Calculations on a Fe-for-Al substitution (3-fold site) in D011 NiAl$_3$ (1 in 24) with r2SCAN+rVV10 (remark: doubtful: it includes the strain energy of another functional's geometry) yield a substitution energy E$_{sub}$ of 0.7 eV.
Calculations on p-type conduction in AgIn$_2$AsTe$_2$ (I$\bar{4}$m2, No. 119) with HSE06 + spin-orbit coupling yield a peak thermoelectric power factor per relaxation time at room temperature of 6.1 ×10¹⁰ W/(m K² s), a peak thermoelectric power factor per relaxation time at 600 K of 22 ×10¹⁰ W/(m K² s) and a peak thermoelectric power factor per relaxation time at 900 K of 40 ×10¹⁰ W/(m K² s).
With HSE06, we obtain for ordered CaW$_{0.5}$Mo$_{0.5}$O$_3$ (P2$_1$/c, No. 14) a calculated band-gap energy of 1.2 eV.
With r2SCAN, we obtain for titanium silicide (Ti$_3$Si$_4$) (Cmcm, No. 63) an unscreened Drude plasma energy of 2.89 eV, a minimum unscreened plasma energy over polarizations of 2.19 eV, a ħω of the lowest plasmon of 19.09 eV, a fraction of incident sunlight absorbed by an opaque specimen of 44 %, a fraction of daylight transmitted by a 10-nm-thick film of 23 % and a bandwidth of hyperbolic dispersion of 0.00 eV.
Calculations on BaSbI (Cmcm, No. 63) with r2SCAN+rVV10 yield an unscreened Drude plasma energy of 4.35 eV, a minimum unscreened plasma energy over polarizations of 0.03 eV, a ħω of the lowest plasmon of 2.33 eV, an interband absorption onset energy of 0.44 eV, a width of the transparent region above the plasmon frequency of 0.00 eV and a fraction of incident sunlight absorbed by an opaque specimen of 49 %.
With r2SCAN, we obtain for the Sc-Ir-In compound Sc$_2$IrIn (P4/mmm, No. 123) an absolute value of the nuclear quadrupole coupling constant of indium of 147 MHz and a highest-frequency In NQR line of 24.4 MHz.
With PBEsol, we obtain for the Zr-Nb-Mo compound ZrNb$_2$Mo$_3$ (P4/mmm, No. 123) (on the lattice of TiNb2Mo3) a ρ(300 K) of 7 micro-ohm cm.
Calculations on a neutral vacancy on the Ba sublattice in anti-K2NiF4-type Ba$_4$As$_2$O (site 4c at 0 0.5 0, Ba-rich) with r2SCAN+rVV10 yield an unrelaxed defect formation energy of 5.02 eV and a change in net magnetic moment of 0.0 μB.
With HSE06, we obtain for holes in Tb2O2Te (I4/mmm) a peak thermoelectric power factor per relaxation time at room temperature of 35 ×10¹⁰ W/(m K² s), a peak thermoelectric power factor per relaxation time at 600 K of 72 ×10¹⁰ W/(m K² s) and a peak thermoelectric power factor per relaxation time at 900 K of 110 ×10¹⁰ W/(m K² s).
Calculations on a randomly substituted solid solution of Cu$_2$ZnSi$_{0.625}$Sn$_{0.375}$S$_4$ (Pmn2$_1$, No. 31) with r2SCAN yield an enthalpy of formation of -0.6 eV atom⁻¹.
With r2SCAN+U, we obtain for CdMn$_2$(P$_2$O$_7$)$_2$ (P$\bar{1}$, No. 2) an electron density-of-states effective mass of 8.8 m_0, a 300 K effective density of conduction-band states N$_C$ of 6.5e+20 cm⁻³, a gap to the next-higher conduction band in the same spin channel of 0.51 eV, a hole effective mass m$_h$* of 6.8 m_0, a density-of-states mass m$_d$* for holes of 6.6 m_0 and a valence-band effective DOS at room temperature of 4.2e+20 cm⁻³.
Calculations on C$_{17}$H$_{15}$ClO$_3$S (P$\bar{1}$, No. 2) with r2SCAN+rVV10 yield an absolute value of the nuclear quadrupole coupling constant of chlorine of 68.3 MHz and a highest-frequency Cl NQR line of 34.2 MHz.
Calculations on Ba2V2Te2O11 (P21/m) (temperature: 300) with HSE06 yield a largest eigenvalue of the κ$_l$ tensor at room temperature (HSE06 + BTE) of 1.00 W/(m K), an average lattice thermal conductivity without isotope scattering at room temperature from the Boltzmann transport equation using HSE06 of 0.78 W/(m K), a fraction of the scattering of heat-carrying phonons arising from four-phonon (4ph) processes in an HSE06 Boltzmann transport calculation at room temperature of 23.0 %, a phonon mean-free-path at a normalised accumulated thermal conductivity of 0.5 at room temperature (Peierls–Boltzmann equation, HSE06) of 4.7 nm, a κ$_L$ along a at room temperature (HSE06, BTE) of 0.59 W/(m K) and a HSE06 phonon thermal conductivity in the b direction at room temperature from Boltzmann transport theory of 1.00 W/(m K).
Calculations on ordered Rb$_{1.5}$K$_{0.5}$PdTeO$_5$ (Pmmn, No. 59) with r2SCAN yield a magnetic moment per atom of 0.0 μB per atom.
Calculations on MnSbO$_4$ (Cmmm, No. 65) with r2SCAN+U yield an enthalpy of formation of -1.8 eV atom⁻¹.
Calculations on Na5MnS4 (Pmmn) with r2SCAN yield a shear modulus of 9.4 GPa, an E of 25.5 GPa, a Poisson's ratio ν of 0.36, a mass per unit volume of 2.04 g cm⁻³, a bulk modulus of 29.9 GPa and a universal elastic anisotropy index of 2.4.
Calculations on CoSb(PO4)2 (P-1) with r2SCAN+U yield a distance to the convex hull of 60 meV per atom, a mass per unit volume of 4.11 g cm⁻³ and a formation energy per atom including spin-orbit coupling of -2.041 eV atom⁻¹.
Calculations on Ba$_2$Sr$_4$N$_3$I$_3$ (P$\bar{3}$m1, No. 164) with r2SCAN+rVV10 yield an in-plane (ab) electron effective mass of 0.59 m_0.
Calculations on the Ir-Pd-Ga compound IrPdGa$_2$ (P4/mmm, No. 123) with r2SCAN yield a plasma energy of 6.24 eV, an RMS Fermi velocity of 8.90 ×10⁵ m/s, a λ × ρ$_0$ of 11.9 ×10⁻¹⁶ Ω m², an ω$_p$,min of 5.50 eV, an ω$_p$,max of 7.49 eV and a product of bulk resistivity and mean free path (ρ$_{0λ}$) along the optimal axis of 9.17 ×10⁻¹⁶ Ω m².
With r2SCAN+U, we obtain for calcium magnesium manganese oxide (Ca$_3$MgMnO$_6$) (R$\bar{3}$c, No. 167) an in-plane (ab) electron effective mass of 4.5 m_0 and an electron effective mass along the c axis of 5.1 m_0.
Calculations on an interstitial H atom in indium gallium telluride (InGa$_2$Te$_3$) (C2/m, No. 12) with DD-RSH-CAM yield a (-1/+1) charge transition level above the VBM of 1.13 eV and a (-1/+1) charge transition level below the CBM of 0.68 eV.
With HSE06, we obtain for CdAlSbTe (R3m, No. 160) an enthalpy of formation of -0.4 eV atom⁻¹.
Calculations on calcium yttrium iron silicide (CaYFe$_4$Si$_4$) (P4/mmm, No. 123) (double counting: fixed, bands: pbesol, kelvin: 600) with PBEsol+DMFT at 600 K with a fixed double counting yield a spectral weight on magnetic ions normalised to the total at the poorer edge of the DMFT energy gap, assigned 0 if there is no gap or a broad band sets it of 0.00 %.
With PBEsol, we obtain for Ti3Co5 (P4/mmm) an enthalpy of formation of -0.3 eV atom⁻¹.